Calculated properties

crystal  symmetry  theory  result
ScHfGa2  P4/mmm  DFT (r2SCAN)  plasma frequency 5.25 eV; rms Fermi velocity 5.55 ×10⁵ m/s; resistivity times mean free path 11.1 ×10⁻¹⁶ Ω m²; lowest plasma frequency 4.51 eV; highest plasma frequency 5.58 eV; resistivity times mean free path along best axis 9.88 ×10⁻¹⁶ Ω m²
Mg2In  P-62m  DFT (r2SCAN)  plasma frequency 6.11 eV; rms Fermi velocity 9.79 ×10⁵ m/s; resistivity times mean free path 14.0 ×10⁻¹⁶ Ω m²; lowest plasma frequency 5.42 eV; highest plasma frequency 7.30 eV; resistivity times mean free path along best axis 10.5 ×10⁻¹⁶ Ω m²
orthorhombic LaIrIn₃  Pnma, No. 62  DFT (r2SCAN)  plasma frequency 3.00 eV; rms Fermi velocity 4.75 ×10⁵ m/s; resistivity times mean free path 27.9 ×10⁻¹⁶ Ω m²; lowest plasma frequency 2.12 eV; highest plasma frequency 4.22 eV; resistivity times mean free path along best axis 14.4 ×10⁻¹⁶ Ω m²
Rh4Zn3Ga  P4/mmm  DFT (r2SCAN)  plasma frequency 6.49 eV; rms Fermi velocity 7.74 ×10⁵ m/s; resistivity times mean free path 9.41 ×10⁻¹⁶ Ω m²; lowest plasma frequency 6.48 eV; highest plasma frequency 6.49 eV; resistivity times mean free path along best axis 9.30 ×10⁻¹⁶ Ω m²
tetragonal CoRu₄Ga₅  P4/mmm, No. 123  DFT (r2SCAN)  plasma frequency 5.34 eV; rms Fermi velocity 4.25 ×10⁵ m/s; resistivity times mean free path 8.74 ×10⁻¹⁶ Ω m²; lowest plasma frequency 4.31 eV; highest plasma frequency 5.79 eV; resistivity times mean free path along best axis 7.44 ×10⁻¹⁶ Ω m²
monoclinic Sc₃Nb₂WC₆  C2/m, No. 12  DFT (r2SCAN)  plasma frequency 4.31 eV; rms Fermi velocity 6.43 ×10⁵ m/s; resistivity times mean free path 17.2 ×10⁻¹⁶ Ω m²; lowest plasma frequency 4.21 eV; highest plasma frequency 4.42 eV; resistivity times mean free path along best axis 16.3 ×10⁻¹⁶ Ω m²
orthorhombic HfNb₃C₄  Cmmm, No. 65  DFT (r2SCAN)  plasma frequency 5.89 eV; rms Fermi velocity 6.86 ×10⁵ m/s; resistivity times mean free path 10.1 ×10⁻¹⁶ Ω m²; lowest plasma frequency 5.82 eV; highest plasma frequency 5.95 eV; resistivity times mean free path along best axis 9.75 ×10⁻¹⁶ Ω m²
monoclinic Ni₃O₂(BO₃)  P2/m, No. 10  r²SCAN+U  plasma frequency 1.38 eV; rms Fermi velocity 1.52 ×10⁵ m/s; resistivity times mean free path 46.9 ×10⁻¹⁶ Ω m²; lowest plasma frequency 1.04 eV; highest plasma frequency 1.56 eV; resistivity times mean free path along best axis 38.5 ×10⁻¹⁶ Ω m²
hexagonal BaCaPd₄In₂  P-6m2, No. 187  DFT (r2SCAN)  plasma frequency 5.04 eV; rms Fermi velocity 7.47 ×10⁵ m/s; resistivity times mean free path 15.1 ×10⁻¹⁶ Ω m²; lowest plasma frequency 3.23 eV; highest plasma frequency 5.74 eV; resistivity times mean free path along best axis 11.8 ×10⁻¹⁶ Ω m²
orthorhombic Au₃GaAl  Pmmn, No. 59  DFT (r2SCAN)  plasma frequency 6.31 eV; rms Fermi velocity 10.7 ×10⁵ m/s; resistivity times mean free path 13.8 ×10⁻¹⁶ Ω m²; lowest plasma frequency 5.48 eV; highest plasma frequency 7.22 eV; resistivity times mean free path along best axis 11.2 ×10⁻¹⁶ Ω m²
monoclinic Zr₂Co₂Zn₃  C2/m, No. 12  DFT (r2SCAN)  plasma frequency 3.42 eV; rms Fermi velocity 3.63 ×10⁵ m/s; resistivity times mean free path 15.8 ×10⁻¹⁶ Ω m²; lowest plasma frequency 2.44 eV; highest plasma frequency 4.04 eV; resistivity times mean free path along best axis 11.5 ×10⁻¹⁶ Ω m²
tetragonal BaRuRhGe₂  I-4m2, No. 119  DFT (r2SCAN)  plasma frequency 3.49 eV; rms Fermi velocity 5.20 ×10⁵ m/s; resistivity times mean free path 21.6 ×10⁻¹⁶ Ω m²; lowest plasma frequency 3.00 eV; highest plasma frequency 4.30 eV; resistivity times mean free path along best axis 13.9 ×10⁻¹⁶ Ω m²
Sr2Au2Sb  C2/m  r²SCAN+rVV10  plasma frequency 2.29 eV; rms Fermi velocity 4.05 ×10⁵ m/s; resistivity times mean free path 41.8 ×10⁻¹⁶ Ω m²; lowest plasma frequency 1.24 eV; highest plasma frequency 2.97 eV; resistivity times mean free path along best axis 27.5 ×10⁻¹⁶ Ω m²
cubic Co₃InN  Pm-3m, No. 221  DFT (r2SCAN)  plasma frequency 2.83 eV; rms Fermi velocity 3.34 ×10⁵ m/s; resistivity times mean free path 22.4 ×10⁻¹⁶ Ω m²; spin polarisation of current 23 %
tetragonal Rh₄Zn₂GaSi  P4/mmm, No. 123  DFT (r2SCAN)  plasma frequency 4.85 eV; rms Fermi velocity 7.96 ×10⁵ m/s; resistivity times mean free path 20.7 ×10⁻¹⁶ Ω m²; lowest plasma frequency 4.82 eV; highest plasma frequency 4.87 eV; resistivity times mean free path along best axis 20.4 ×10⁻¹⁶ Ω m²
triclinic Sc₃TaMn₈  P1, No. 1  DFT (r2SCAN)  plasma frequency 1.88 eV; rms Fermi velocity 1.68 ×10⁵ m/s; resistivity times mean free path 26.1 ×10⁻¹⁶ Ω m²; lowest plasma frequency 1.42 eV; highest plasma frequency 2.25 eV; resistivity times mean free path along best axis 19.4 ×10⁻¹⁶ Ω m²
rhombohedral Ba₃P  R-3m, No. 166  r²SCAN+rVV10  plasma frequency 0.49 eV; rms Fermi velocity 1.82 ×10⁵ m/s; resistivity times mean free path 410 ×10⁻¹⁶ Ω m²; lowest plasma frequency 0.06 eV; highest plasma frequency 0.60 eV; resistivity times mean free path along best axis 276 ×10⁻¹⁶ Ω m²
monoclinic Li₂ScPaTe₄  P2/m, No. 10  r²SCAN+rVV10  plasma frequency 1.10 eV; rms Fermi velocity 1.99 ×10⁵ m/s; resistivity times mean free path 84.8 ×10⁻¹⁶ Ω m²; lowest plasma frequency 0.28 eV; highest plasma frequency 1.52 eV; resistivity times mean free path along best axis 46.2 ×10⁻¹⁶ Ω m²
rhombohedral Y₈GeP₃S₄  R-3m, No. 166  DFT (r2SCAN)  plasma frequency 4.55 eV; rms Fermi velocity 8.26 ×10⁵ m/s; resistivity times mean free path 19.8 ×10⁻¹⁶ Ω m²; lowest plasma frequency 4.46 eV; highest plasma frequency 4.59 eV; resistivity times mean free path along best axis 19.6 ×10⁻¹⁶ Ω m²
SrNi5As3  Cmcm  DFT (r2SCAN)  plasma frequency 2.57 eV; rms Fermi velocity 2.75 ×10⁵ m/s; resistivity times mean free path 22.4 ×10⁻¹⁶ Ω m²; lowest plasma frequency 2.09 eV; highest plasma frequency 3.06 eV; resistivity times mean free path along best axis 17.1 ×10⁻¹⁶ Ω m²
monoclinic Sc₈PtCu₂  C2/m, No. 12  DFT (r2SCAN)  plasma frequency 1.37 eV; rms Fermi velocity 1.73 ×10⁵ m/s; resistivity times mean free path 48.9 ×10⁻¹⁶ Ω m²; lowest plasma frequency 1.23 eV; highest plasma frequency 1.52 eV; resistivity times mean free path along best axis 36.6 ×10⁻¹⁶ Ω m²
LaPdGeSi  Cmcm  DFT (r2SCAN)  plasma frequency 4.33 eV; rms Fermi velocity 6.22 ×10⁵ m/s; resistivity times mean free path 17.5 ×10⁻¹⁶ Ω m²; lowest plasma frequency 3.26 eV; highest plasma frequency 4.89 eV; resistivity times mean free path along best axis 14.7 ×10⁻¹⁶ Ω m²
trigonal Mg₆PdAu₂  P-3m1, No. 164  DFT (r2SCAN)  plasma frequency 6.79 eV; rms Fermi velocity 10.3 ×10⁵ m/s; resistivity times mean free path 11.5 ×10⁻¹⁶ Ω m²; lowest plasma frequency 6.28 eV; highest plasma frequency 7.03 eV; resistivity times mean free path along best axis 11.0 ×10⁻¹⁶ Ω m²
tetragonal Y₅P₄O  I4, No. 79  DFT (r2SCAN)  plasma frequency 3.13 eV; rms Fermi velocity 6.60 ×10⁵ m/s; resistivity times mean free path 33.9 ×10⁻¹⁶ Ω m²; lowest plasma frequency 2.88 eV; highest plasma frequency 3.57 eV; resistivity times mean free path along best axis 26.7 ×10⁻¹⁶ Ω m²